DFT results

Task: estimate the optPBE-vdW result for RuRh2Ga3 (space group P4/mmm).
Answer: unit cell volume 84.18 Å³, number of atoms in the cell 6 and volume per atom 14.03 Å³

Q: What does HSE06 give for carborundum (space group Pbca)?
A: The unit cell volume is 171.7 Å³, the number of formula units Z is 8 and the volume per atom is 10.73 Å³.

Q: What does PBE+U give for Cu2MnV3O8 (space group P31c)?
A: The unit cell volume is 311.4 Å³ and the number of atoms in the cell is 28.

Task: estimate the r2SCAN+rVV10 result for MoSi2O7 (space group Pnc2).
Answer: unit cell volume 290.6 Å³ and number of atoms in the cell 20